Calculated properties

* Ba$_{3}$NiO$_{4}$ [No. 139]: r2SCAN+rVV10 volume of the unit cell (16 atoms) 272.2 Å³
* InAgSi$_{2}$O$_{6}$ [No. 121]: DFT-r2SCAN unit-cell volume 183.4 Å³, number of formula units Z 2
* ZnHfBi [No. 129]: DFT-PBEsol unit cell volume 130.2 Å³, number of formula units Z 2
* TiS2 [P-3m1]: DFT (LDA) unit cell volume (3 atoms) 51.79 Å³, volume per atom 17.26 Å³
* NaCO3 [R-3c]: DFT-r2SCAN cell volume V (hexagonal axes, 30 atoms) 374.7 Å³
* Ti4WN5 [Immm]: vdW-DF2 unit-cell volume (20 atoms) 207.4 Å³
* KCuH$_{3}$ [No. 139]: DFT-r2SCAN volume of the conventional unit cell 237.5 Å³, number of atoms in the cell 20
* Sn$_{2}$Ge$_{2}$SSe$_{3}$ [No. 139]: DFT-PBEsol cell volume V (16 atoms) 374.2 Å³
* Mn$_{3}$Ta$_{4}$O$_{12}$F$_{2}$ [No. 166]: PBE+U unit cell volume (hexagonal axes) 844.8 Å³, number of formula units Z 3, volume per atom 13.41 Å³
* InAl$_{2}$N$_{3}$ [No. 8]: DFT-PBE unit cell volume (Z = 4) 294.8 Å³, volume per atom 12.28 Å³
* BiNbO$_{4}$ [No. 2]: DFT-r2SCAN unit-cell volume 330.0 Å³, number of formula units Z 4, volume per atom 13.75 Å³
* Y$_{6}$Se$_{5}$ [No. 12]: DFT-r2SCAN unit-cell volume (22 atoms) 555.9 Å³
* AlMnNd₃S₇ [#173]: DFT-r2SCAN cell volume V (24 atoms) 533.3 Å³
* Al3GaO6 [R3]: MACE-MPA-0+D3(BJ) (machine-learned potential) unit cell volume (hexagonal axes) 266.1 Å³, number of formula units Z 3
* Cd2SSe [C2/m]: DFT-r2SCAN unit cell volume 173.4 Å³, number of formula units Z 2, volume per atom 21.68 Å³
* Na$_{2}$C$_{2}$PN [No. 25]: PET-OMat-S (machine-learned potential) unit cell volume (6 atoms) 120.8 Å³